Calculated properties

Pb2CrOsO6 in R-3, wavelength: 193
functional: HSE06 with independent particles, at long wavelengths
long-wave refractive index by independent particles on HSE06's bands: 2.59
long-wave birefringence by independent particles on HSE06's bands: 0.023